First-principles data

- In8Mg3La3 (space group Immm, #71): r2SCAN meta-GGA reflectivity at 450 nm 61 %, reflectivity at 550 nm 60 %, reflectivity at 633 nm 61 %, reflectivity at 650 nm 60 %
- Ca3Zn2Al9 (space group Immm): r2SCAN meta-GGA reflectivity at 450 nm 67 %, reflectivity at 550 nm 64 %, reflectivity at 633 nm 62 %, reflectivity at 650 nm 62 %
- CaAuAl (space group Pnma): r2SCAN meta-GGA reflectivity at 450 nm 56 %, reflectivity at 550 nm 51 %, reflectivity at 633 nm 52 %, reflectivity at 650 nm 55 %
- Pd2AgGe4 (space group R-3m): r2SCAN meta-GGA reflectivity at 450 nm 66 %, reflectivity at 550 nm 64 %, reflectivity at 633 nm 65 %, reflectivity at 650 nm 67 %
- Bi2Pd5Ca (space group Immm, #71): r2SCAN meta-GGA reflectivity at 450 nm 51 %, reflectivity at 550 nm 54 %, reflectivity at 633 nm 58 %, reflectivity at 650 nm 59 %
- Sc2Pd3Al (space group P-3m1): r2SCAN meta-GGA reflectivity at 450 nm 29 %, reflectivity at 550 nm 36 %, reflectivity at 633 nm 63 %, reflectivity at 650 nm 66 %
- SrScZrPt2 (space group I-4m2): r2SCAN meta-GGA reflectivity at 450 nm 36 %, reflectivity at 550 nm 47 %, reflectivity at 633 nm 44 %, reflectivity at 650 nm 42 %
- IrSr2N2 (space group I4/mmm, #139): r2SCAN meta-GGA reflectivity at 450 nm 41 %, reflectivity at 550 nm 27 %, reflectivity at 633 nm 24 %, reflectivity at 650 nm 24 %
- In5AgMg4 (space group P4/mmm, #123): r2SCAN meta-GGA reflectivity at 450 nm 82 %, reflectivity at 550 nm 85 %, reflectivity at 633 nm 81 %, reflectivity at 650 nm 80 %
- Pd6Ba2AsP (space group R-3m, #166): r2SCAN meta-GGA reflectivity at 450 nm 44 %, reflectivity at 550 nm 44 %, reflectivity at 633 nm 47 %, reflectivity at 650 nm 47 %
- La3P2Te (space group P-3m1): r2SCAN+rVV10 reflectivity at 450 nm 31 %, reflectivity at 550 nm 29 %, reflectivity at 633 nm 27 %, reflectivity at 650 nm 26 %
- NiZr3Si2 (space group Pnma, #62): r2SCAN meta-GGA reflectivity at 450 nm 46 %, reflectivity at 550 nm 48 %, reflectivity at 633 nm 52 %, reflectivity at 650 nm 53 %